Computed values

* NaPbIn2I6 (R3, no. 146): r2SCAN+rVV10 N(E_F) with SOC 0.33 per eV per atom
* TaPdTe2 (P21/c, no. 14): r2SCAN+rVV10 N(E_F) with SOC 0.33 per eV per atom
* Hf3Ru2Au (P4/mmm, no. 123): r²SCAN N(E_F) with SOC 0.41 per eV per atom
* WCrIr2 (I4/mmm, no. 139): r²SCAN N(E_F) with SOC 0.62 per eV per atom, spin-orbit-corrected cohesive energy E_coh 6.20 eV/atom
* Tb3Tl5 (Cmcm, no. 63): r²SCAN N(E_F) with SOC 0.47 per eV per atom
* Sc8PTe4Se3 (R-3m, no. 166): r²SCAN N(E_F) with SOC 0.51 per eV per atom
* Ba2AgAuP2 (P-6m2, no. 187): r2SCAN+rVV10 N(E_F) with SOC 0.017 per eV per atom
* Y4IrAl12 (Im-3m, no. 229): r²SCAN N(E_F) with SOC 0.26 per eV per atom, spin-orbit-corrected cohesive energy E_coh 4.46 eV/atom
* MgAu4Ga (Cmmm, no. 65): r²SCAN N(E_F) with SOC 0.27 per eV per atom
* SrOs2P2 (I4/mmm, no. 139): r²SCAN N(E_F) with SOC 0.36 per eV per atom
* Ti3FePt12 (P4/mmm, no. 123): r²SCAN N(E_F) with SOC 0.33 per eV per atom, spin-orbit-corrected cohesive energy E_coh 5.78 eV/atom
* CaY2Bi2 (P4/mbm, no. 127): r2SCAN+rVV10 N(E_F) with SOC 0.27 per eV per atom
* NdTe (Fm-3m): r2SCAN+rVV10 N(E_F) with SOC 0.55 per eV per atom
* RaMnAm2S5 (I4/mcm, no. 140): r²SCAN N(E_F) with SOC 0.87 per eV per atom
* GdSn2 (Cmcm, no. 63): r²SCAN N(E_F) with SOC 0.39 per eV per atom
* Sr2Mn3Sb2O2 (I4/mmm): r²SCAN N(E_F) with SOC 0.23 per eV per atom
* Au2SiTe3 (Imm2): r2SCAN+rVV10 N(E_F) with SOC 0.19 per eV per atom
* BiPdIrO6 (P42nm, no. 102): r²SCAN N(E_F) with SOC 0.26 per eV per atom
* SrTiSb2 (R-3m, no. 166): r2SCAN+rVV10 N(E_F) with SOC 0.29 per eV per atom
* TaPd5Cu2 (I4/mmm, no. 139): r²SCAN N(E_F) with SOC 0.31 per eV per atom
* CoRuIr2O8 (Cmmm, no. 65): r2SCAN+U N(E_F) with SOC 0.32 per eV per atom
* double perovskite Ba2ZnOsO6: r²SCAN N(E_F) with SOC 0.50 per eV per atom
* Pd5Ag2Sb (I4/mmm): r²SCAN N(E_F) with SOC 0.43 per eV per atom
* Sc2TaPd9 (P4/mmm, no. 123): r²SCAN N(E_F) with SOC 0.15 per eV per atom
* Na2BiUO6 (P21/c): r²SCAN N(E_F) with SOC 0.41 per eV per atom
* Hf4Co2Bi5 (P2/m): r2SCAN+rVV10 N(E_F) with SOC 0.50 per eV per atom
* Mg4IrAu2 (R-3m, no. 166): r²SCAN N(E_F) with SOC 0.41 per eV per atom
* Au2InSn (Pmmn, no. 59): r²SCAN N(E_F) with SOC 0.29 per eV per atom
* Sr2IrPt3Sb4 (P-4m2, no. 115): r²SCAN N(E_F) with SOC 0.55 per eV per atom
* Ca12Bi4N3Se (Im-3m, no. 229): r2SCAN+rVV10 N(E_F) with SOC 0.16 per eV per atom
* LiPaTiS4 (Imma, no. 74): r²SCAN N(E_F) with SOC 0.42 per eV per atom
* Hf2TiFe3 (P4/mmm, no. 123): r²SCAN N(E_F) with SOC 0.31 per eV per atom, spin-orbit-corrected cohesive energy E_coh 5.22 eV/atom